DFT results

Within DFT (PBEsol), ordered W₀.₂₅Mo₀.₇₅ (Cmmm, #65) is found to have a volume of the unit cell (8 atoms) of 123.5 Å³. Hf₄Pd (I4/mmm, #139) was studied in DFT (r2SCAN), where its conventional cell volume equals 206.6 Å³ and its number of formula units Z equals 2. Within MACE-MPA-0 (machine-learned potential), Ba2Au3P3 (Immm) is found to have a cell volume V (Z = 4) of 747.2 Å³. Within DFT (r2SCAN), Hf₃Ge₂ (P4/mbm, #127) is found to have a unit-cell volume of 187.4 Å³, a number of formula units Z of 2 and a volume per atom of 18.74 Å³. Sc₂ZnIn (Fm3̄m, #225) was studied in DFT (r2SCAN), where its cell volume equals 327.6 Å³ and its number of formula units Z equals 4. CsMnI₃ (P6₃/mmc, #194) was studied in r2SCAN+U+rVV10, where its volume of the unit cell equals 396.1 Å³ and its number of atoms in the cell equals 10. Within DFT (r2SCAN), BaFeO3 (Pm-3m) is found to have a unit cell volume (5 atoms) of 61.13 Å³. CdV2S6 (C2/m) was studied in rev-vdW-DF2, where its volume of the unit cell (Z = 2) equals 339.0 Å³.